Compound  Space group  System  Theory  Remark  Result  experimental value
BaNb2O8Sn  C2/m  -  r2SCAN  -  electron mass parallel to the b-axis 1.1 m₀; electron eff. mass (13° off the (100) normal) 9.1 m₀; effective mass of electrons at an angle of 13° to the crystallographic c axis 21 m₀  -
O5TaW  P2_1/c  -  r2SCAN+U  -  B_0 136 GPa  -
Ba3NiIr2O9  P63/mmc  -  r2SCAN+U  -  volume magnetization μ_0M 0.34 T; spin polarization at the Fermi level -100 %  -
Ga5RuY  P4/mmm  -  r2SCAN  -  single-crystal elastic constant C11 185 GPa; single-crystal elastic constant C12 32.1 GPa; single-crystal elastic constant C13 68.4 GPa; single-crystal elastic constant C33 168 GPa; single-crystal elastic constant C44 63.0 GPa; single-crystal elastic constant C66 39.0 GPa  -
Mo6TaW5  Immm  -  r2SCAN  -  average Bader volume of Ta 14.5 Å³; average Bader volume of W 16.8 Å³; average Bader volume of Mo 15.4 Å³  -
Si2Th3  P4/mbm  -  r2SCAN  -  N_6d(E_F) of Th in states/(eV·Th atom) 0.92; N_5f(E_F) of Th in states/(eV·Th atom) 0.24; N_3p(E_F) of Si in states/(eV·Si atom) 0.14  -
BiCa4ClSe2  I4/mmm  -  PBEsol  -  minimum optical phonon frequency ω_min at the Γ point (imaginary modes negative) 57.06 cm⁻¹  -
H3I3N2  P2_1/m  -  r2SCAN+rVV10 shifted to the HSE06 gap  -  long-wavelength limit of the optical refractive index n_∞ 2.43; high-frequency relative permittivity 5.89; refractive index at a wavelength of 589 nm 2.84; birefringence in the long-wavelength limit 0.233; 589 nm birefringence 0.445; optical absorption edge at 1 μm⁻¹ (direct transitions only) 1.74 eV  -
C24H26N4O4  P-1  -  r2SCAN+rVV10 shifted to the HSE06 gap  -  theoretical offset of the absorption onset above the band gap 0.03 eV; optical absorption edge at 10 μm⁻¹ (direct transitions only) 3.34 eV; optical absorption coefficient for vertical transitions at a wavelength of 589 nm 0.00 per μm; ideal solar cell efficiency for a 0.5 μm thick absorber with direct absorption only 1.2 %  -
griceite (FLi)  -  -  optB88-vdW  -  B_0 72 GPa  bulk modulus 66.7 GPa (length change)
AgAlCu  Ama2  -  PET-MAD-S 1.6 (machine-learned potential)  -  ΔE_f -0.09 eV atom⁻¹  -
Ag2BeSiTe4  I-42m  -  HSE06  -  volume 28.2 Å³ per atom  -
BaAl2As2  P21/c  electrons  HSE06 + spin-orbit coupling  -  maximum power factor divided by relaxation time at 300 K 9.6 ×10¹⁰ W/(m K² s); maximum power factor divided by relaxation time at 600 K 23 ×10¹⁰ W/(m K² s); maximum power factor divided by relaxation time at 900 K 34 ×10¹⁰ W/(m K² s)  -
Ti (0001) bonded to ScN (001)  -  -  r2SCAN+rVV10 with HSE06 band edges  -  Schottky barrier height for electrons -0.58 eV  -
EuOBr  P4/nmm  -  r2SCAN+rVV10  -  ΔE_f -2.75 eV atom⁻¹  -
wurtzite AsGa  -  substitutional vanadium on the gallium site  r2SCAN with HSE06 band edges  -  acceptor level (-/0) below E_c 0.21 eV  AsGa (F-43m): defect level below the conduction band 0.14 eV (for V, acceptor, substitutional, DLTS)
C24H28N2O6  P-1  -  r2SCAN+rVV10 shifted to the HSE06 gap  -  n (λ = 589 nm, E at 15° to a) 1.56; n(589 nm) at 31° from the b axis 1.87; 589 nm refractive index for polarization 14° off the c-axis 1.92  -
CsErS2  R-3m  evaluated at temperature T = 300 K  r2SCAN+rVV10  -  frequency at which the normalised accumulated lattice thermal conductivity for 100 nm crystallites reaches 50% 59 cm⁻¹; frequency at which the normalised accumulated lattice thermal conductivity for 100 nm crystallites reaches 90% 115 cm⁻¹  -
Cd6S5Te  Cm  -  vdW-DF2  doubtful: it includes the strain energy of another functional's geometry  ΔE_f -0.64 eV atom⁻¹  -
LiN2OYZr  P3m1  -  r2SCAN+rVV10  -  volume 12.3 Å³ per atom  -
CdCl6PbRb2  Fm-3m  -  r2SCAN+rVV10  -  E_above_hull 56 meV per atom; cohesive energy of the solid 3.17 eV atom⁻¹; crystallographic density D_x 3.73 g/cm3; formation energy per atom including spin-orbit coupling -1.738 eV atom⁻¹  -
Br8CeFe2  C2/m  -  HSE06  -  theoretical direct band gap 0.54 eV  -
a-B0.58N0.42:H (31 at.% H, 2.009 g/cc)  -  -  r2SCAN+rVV10  a learned potential made the glass  clamped-ion relative permittivity 4.00; ε_static 5.95  -
HgPm4S2(130)  Cmcm  -  r2SCAN+rVV10  -  work function Φ 3.05 eV  -